First-principles data

Task: estimate the r²SCAN+rVV10 result for Cs$_2$CoO$_2$ in I4/mmm.
Answer: unit cell volume 259.7 Å³ and number of atoms in the cell 10